Computed values

HSE06 run on beta-tellurium(IV) oxide (space group Pbca, orthorhombic), Teᵢ (remark: further charges may be stable) finished: transition level ε(2+/4+) measured from the VBM = 1.04 eV, transition level ε(2+/4+) measured down from the CBM = 2.25 eV, transition level ε(0/2+) measured from the VBM = 2.14 eV, transition level ε(0/2+) measured down from the CBM = 1.15 eV
HSE06 run on AgCsO (space group I4/mmm, tetragonal), N_O finished: transition level ε(−/0) measured from the VBM = 2.39 eV, transition level ε(−/0) measured down from the CBM = 0.36 eV
r²SCAN+rVV10 with HSE06 band edges run on Ge8Se7S (space group P-1), Se on Ge's site, site 2i at 0.35 0.46 0.12 (remark: further charges may be stable) finished: transition level ε(2−/0) measured from the VBM = 0.73 eV, transition level ε(2−/0) measured down from the CBM = 0.68 eV
HSE06 run on AsInS₃ (space group Cmc2₁, orthorhombic), F_S, site 4a at 0 0.41 0.32 finished: transition level ε(−/+) measured from the VBM = 1.06 eV, transition level ε(−/+) measured down from the CBM = 0.43 eV
HSE06 run on AlGaO₃ (space group Pna2₁, orthorhombic), N_O, site 4a at 0.02 0.68 0.06 finished: transition level ε(0/+) measured from the VBM = 1.23 eV, transition level ε(0/+) measured down from the CBM = 4.05 eV, transition level ε(−/0) measured from the VBM = 1.95 eV, transition level ε(−/0) measured down from the CBM = 3.33 eV
r²SCAN with HSE06 band edges run on ClNbO₈Pb₂Se₂ (space group P2₁, monoclinic), Tl_Pb, site 2a at 0.18 0 0.2 (remark: further charges may be stable) finished: transition level ε(−/+) measured from the VBM = 1.05 eV, transition level ε(−/+) measured down from the CBM = 2.54 eV
HSE06 run on Ra2In2O5 (space group Ima2), In on Ra's site finished: transition level ε(0/+) measured from the VBM = 1.87 eV, transition level ε(0/+) measured down from the CBM = 0.01 eV
r²SCAN with HSE06 band edges run on ordered Ga₀.₂₅Al₀.₇₅N (space group Pm, monoclinic), V_N, site 1a at 0.88 0 0.34 (remark: further charges may be stable) finished: transition level ε(2+/3+) measured from the VBM = 0.66 eV, transition level ε(2+/3+) measured down from the CBM = 4.27 eV, transition level ε(+/2+) measured from the VBM = 0.82 eV, transition level ε(+/2+) measured down from the CBM = 4.11 eV, transition level ε(0/+) measured from the VBM = 3.90 eV, transition level ε(0/+) measured down from the CBM = 1.03 eV
HSE06 run on h-boron nitride, (Mg_B–V_B) defect complex (remark: Mg_B–v_B(+1) can rearrange into a lower defect; Mg_B–v_B(0) can rearrange into a lower defect; Mg_B–v_B(0) has rearranged away from the named sites; Mg_B–v_B can rearrange into a lower defect) finished: transition level ε(0/+) measured from the VBM = 0.89 eV, transition level ε(0/+) measured down from the CBM = 4.66 eV
HSE06 run on cadmium(II) telluride (space group P6₄22, hexagonal), Hᵢ finished: transition level ε(0/+) measured from the VBM = 0.92 eV, transition level ε(0/+) measured down from the CBM = 0.00 eV
r²SCAN with HSE06 band edges run on wolframite-type scandium orthoniobate (space group P2/c, monoclinic), F_O, site 4g at 0.28 0.39 0.06 (remark: further charges may be stable) finished: transition level ε(0/+) measured from the VBM = 4.29 eV, transition level ε(0/+) measured down from the CBM = 0.84 eV
r²SCAN with HSE06 band edges run on Sc2S3 (space group C2/m), Mn on Sc's site, site 2a at 0 0 0 finished: transition level ε(0/+) measured from the VBM = 0.27 eV, transition level ε(0/+) measured down from the CBM = 1.65 eV, transition level ε(−/0) measured from the VBM = 1.35 eV, transition level ε(−/0) measured down from the CBM = 0.56 eV